Simulation summary

* MgZn12 (I4/mmm): r²SCAN Drude plasma energy ħΩ_p 6.65 eV, Fermi-surface rms average of vF 9.95 ×10⁵ m/s, resistivity–mean free path product (ρλ) 11.8 ×10⁻¹⁶ Ω m², minimum plasma energy ħω_p 6.29 eV, maximum plasma frequency 7.33 eV, resistivity × MFP along the best axis 10.7 ×10⁻¹⁶ Ω m²
* DyNiP (P6_3/mmc): r²SCAN Drude plasma energy ħΩ_p 3.57 eV, Fermi-surface rms average of vF 4.15 ×10⁵ m/s, resistivity–mean free path product (ρλ) 17.0 ×10⁻¹⁶ Ω m², minimum plasma energy ħω_p 3.05 eV, maximum plasma frequency 3.80 eV, resistivity × MFP along the best axis 16.1 ×10⁻¹⁶ Ω m²
* La3Ir4Ge4 (Immm): r²SCAN Drude plasma energy ħΩ_p 2.81 eV, Fermi-surface rms average of vF 3.61 ×10⁵ m/s, resistivity–mean free path product (ρλ) 24.3 ×10⁻¹⁶ Ω m², minimum plasma energy ħω_p 1.94 eV, maximum plasma frequency 3.38 eV, resistivity × MFP along the best axis 15.8 ×10⁻¹⁶ Ω m²
* VCoNi2 (P4/mmm): r²SCAN Drude plasma energy ħΩ_p 3.62 eV, Fermi-surface rms average of vF 3.01 ×10⁵ m/s, resistivity–mean free path product (ρλ) 13.8 ×10⁻¹⁶ Ω m², minimum plasma energy ħω_p 3.48 eV, maximum plasma frequency 3.89 eV, resistivity × MFP along the best axis 12.7 ×10⁻¹⁶ Ω m²
* CaFeRuGe2 (I-4m2): r²SCAN Drude plasma energy ħΩ_p 3.51 eV, Fermi-surface rms average of vF 4.65 ×10⁵ m/s, resistivity–mean free path product (ρλ) 19.7 ×10⁻¹⁶ Ω m², minimum plasma energy ħω_p 3.41 eV, maximum plasma frequency 3.56 eV, resistivity × MFP along the best axis 17.9 ×10⁻¹⁶ Ω m²
* ScZrPt2Zn2 (P-3m1): r²SCAN Drude plasma energy ħΩ_p 4.70 eV, Fermi-surface rms average of vF 5.29 ×10⁵ m/s, resistivity–mean free path product (ρλ) 12.6 ×10⁻¹⁶ Ω m², minimum plasma energy ħω_p 4.62 eV, maximum plasma frequency 4.85 eV, resistivity × MFP along the best axis 12.1 ×10⁻¹⁶ Ω m²
* Hf5Rh4Zn (P4/mmm): r²SCAN Drude plasma energy ħΩ_p 4.92 eV, Fermi-surface rms average of vF 4.87 ×10⁵ m/s, resistivity–mean free path product (ρλ) 10.3 ×10⁻¹⁶ Ω m², minimum plasma energy ħω_p 3.06 eV, maximum plasma frequency 5.63 eV, resistivity × MFP along the best axis 7.96 ×10⁻¹⁶ Ω m²
* HfRhCu (Cmcm): r²SCAN Drude plasma energy ħΩ_p 4.15 eV, Fermi-surface rms average of vF 4.03 ×10⁵ m/s, resistivity–mean free path product (ρλ) 13.0 ×10⁻¹⁶ Ω m², minimum plasma energy ħω_p 3.71 eV, maximum plasma frequency 4.58 eV, resistivity × MFP along the best axis 11.6 ×10⁻¹⁶ Ω m²
* Ca3Zn2Al4 (C2/m): r²SCAN Drude plasma energy ħΩ_p 3.39 eV, Fermi-surface rms average of vF 5.53 ×10⁵ m/s, resistivity–mean free path product (ρλ) 25.6 ×10⁻¹⁶ Ω m², minimum plasma energy ħω_p 2.87 eV, maximum plasma frequency 4.17 eV, resistivity × MFP along the best axis 17.3 ×10⁻¹⁶ Ω m²
* Y11Pt4Zn9 (Cmmm): r²SCAN Drude plasma energy ħΩ_p 2.82 eV, Fermi-surface rms average of vF 3.15 ×10⁵ m/s, resistivity–mean free path product (ρλ) 21.5 ×10⁻¹⁶ Ω m², minimum plasma energy ħω_p 2.00 eV, maximum plasma frequency 3.72 eV, resistivity × MFP along the best axis 13.9 ×10⁻¹⁶ Ω m²
* Pd6Ge2S (P-62m): r²SCAN Drude plasma energy ħΩ_p 3.88 eV, Fermi-surface rms average of vF 5.14 ×10⁵ m/s, resistivity–mean free path product (ρλ) 17.7 ×10⁻¹⁶ Ω m², minimum plasma energy ħω_p 3.83 eV, maximum plasma frequency 3.97 eV, resistivity × MFP along the best axis 15.9 ×10⁻¹⁶ Ω m²
* YCo2RuC (P4/mmm): r²SCAN Drude plasma energy ħΩ_p 2.95 eV, Fermi-surface rms average of vF 3.09 ×10⁵ m/s, resistivity–mean free path product (ρλ) 19.5 ×10⁻¹⁶ Ω m², minimum plasma energy ħω_p 2.71 eV, maximum plasma frequency 3.06 eV, resistivity × MFP along the best axis 17.5 ×10⁻¹⁶ Ω m²